Simulation summary

1. CaSbAsO₆ [P3̄1c, No. 163], for T = 300 K: DFT (r2SCAN) cubic anharmonic force as a percentage of the harmonic force at classical thermal displacements 12, percentage contribution of four-phonon processes to the scattering of heat-carrying phonons 3, percent of lattice heat conduction due to interband phonon tunneling 3
2. hcp Ag [P6₃/mmc, No. 194]: PET-OMat-S (machine-learned potential) frequency of the lowest Γ-point optical mode (negative values denote imaginary frequencies) 67.80 cm^-1
3. amorphous In₂O₃-Ga₂O₃-HfO₂ (molar ratio 56.6:20.4:23): r2SCAN+rVV10 (remark: a learned potential made the glass; this method failed its lab check; its conductivities tend to be low) Allen-Feldman thermal conductivity at 600 K 0.892 W/(m K)
4. cadmium manganese sulfide Cd₄MnS₅ [I4̄, No. 82], substitutional selenium impurity at the sulfur site (Se(S)) (next to 3 Cd and 1 Mn), 1 of 15 replaced: r2SCAN+rVV10 net spin magnetic moment per cell 15 μB, maximum local spin moment 4.362 μB